First-principles data

| crystal | symmetry | method | remark | top zone-centre optical mode [1/cm] |
|---|---|---|---|---|
| KSi₂BO₆ | I4₁/a | r2SCAN+rVV10 | without LO-TO splitting | 1220 |